Q: What does r²SCAN+rVV10 give for monoclinic potassium molybdenum nitride KMoN2 in C2/c, No. 15?
A: The total spin moment is 0.00 μB per formula unit.

Q: What does DFT (LDA) give for Ta3B2 in P4/mbm?
A: The magnetic moment is 0.00 μB per formula unit.

Task: estimate the DFT-PBEsol result for cubic VMo3 intermetallic in Fm-3m, No. 225.
Answer: net moment per formula unit 0.00 μB

Task: estimate the r²SCAN+rVV10 result for tetragonal K2PtI4Br2 in I4/mmm, No. 139.
Answer: total magnetic moment 0.00 μB/formula unit

Task: estimate the DFT-r2SCAN result for tetragonal potassium magnesium chloride (KMgCl3) in P4/mbm, No. 127.
Answer: total spin moment per formula unit 0.00 μB

Task: estimate the r²SCAN+rVV10 result for rhombohedral Ga2SnSi2Te3 in R3m, No. 160.
Answer: total magnetic moment 0.00 μB per formula unit

Q: What does DFT-PBEsol give for orthorhombic lead manganese oxide Pb2MnO4 in Fmmm, No. 69?
A: The total magnetic moment is 0.00 μB/formula unit.

Q: What does BLYP give for trigonal lutetium manganese oxide LuMn2O6 in P-31m, No. 162 (remark: another spin order may be lower)?
A: The total spin moment is 5.00 μB per formula unit.

Task: estimate the r²SCAN+U result for monoclinic sodium iron oxide NaFe5O8 in Cm, No. 8.
Answer: magnetic moment 0.00 μB per formula unit

Q: What does DFT-r2SCAN give for α-zirconium nitride iodide?
A: The magnetic moment is 0.00 μB per formula unit.

Q: What does PBEsol+SOC give for tetragonal IrCo8 intermetallic in I4/mmm, No. 139?
A: The magnetic moment per formula unit is 12.87 μB.

Q: What does DFT-r2SCAN give for Hf3In2Ga in P4/mmm?
A: The net magnetic moment is 0.00 μB/formula unit.

Q: What does r²SCAN+U give for rhombohedral cesium iron uranium oxide Cs2Fe2U3O13 in R-3m, No. 166?
A: The total magnetic moment is 0.00 μB per formula unit.

Task: estimate the optB86b-vdW result for rhombohedral potassium silver bromide KAgBr2 in R-3m, No. 166.
Answer: total magnetic moment 0.00 μB/formula unit

Q: What does DFT-r2SCAN give for triclinic Ir5Bi intermetallic in P-1, No. 2?
A: The magnetic moment is 0.00 μB/formula unit.

Task: estimate the DFT-r2SCAN result for Sc16PtGa6Al9 in Fm-3m.
Answer: net magnetic moment 0.00 μB per formula unit